DFT results

At the r²SCAN level, HfPdPtAl in No. 216 shows a N(EF) of 0.49 per eV per atom.
At the r2SCAN+rVV10 level, Ga2GeSb in No. 122 shows a N(EF) of 0.48 per eV per atom.
At the r²SCAN level, La2Ni3PtP4 in No. 115 shows a N(EF) of 0.39 per eV per atom.
At the r²SCAN level, WMo11 in No. 71 shows a N(EF) of 0.53 per eV per atom.
According to r²SCAN, Mg2AgAu5 in No. 139 has a N(EF) of 0.28 per eV per atom.
According to r²SCAN, MnCoPdGa in No. 216 has a N(EF) of 0.26 per eV per atom.
At the r²SCAN level, UCuP2 in No. 139 shows a N(EF) of 0.65 per eV per atom.
According to r²SCAN, Sc4ZnGa in No. 12 has a N(EF) of 0.51 per eV per atom.
According to r²SCAN, La3Ag2Al in No. 123 has a N(EF) of 0.86 per eV per atom.
At the r²SCAN level, Sc2Hf5Zr5 in C2/m shows a N(EF) of 1.41 per eV per atom.
At the r²SCAN level, SrPt3Ge in No. 129 shows a N(EF) of 0.27 per eV per atom.
According to r²SCAN, Ni3Cu in No. 25 has a N(EF) of 0.90 per eV per atom.
According to r²SCAN, Zr2Ti3Ir in No. 194 has a N(EF) of 1.01 per eV per atom.
At the r²SCAN level, Hf2ZrSi2 in No. 127 shows a N(EF) of 0.68 per eV per atom.
According to r²SCAN, Ti7Zn2In3 in Fmmm has a N(EF) of 0.54 per eV per atom.
At the r²SCAN level, Mg2AuGa8 in P4/mmm shows a N(EF) of 0.39 per eV per atom.